First-principles data

- TaV2 in Cmmm, -0.8% uniaxial strain along [100]: r²SCAN largest Ta–ligand distance in the first coordination shell 3.121 angstrom, mean lateral strain ε_lat 0.307 %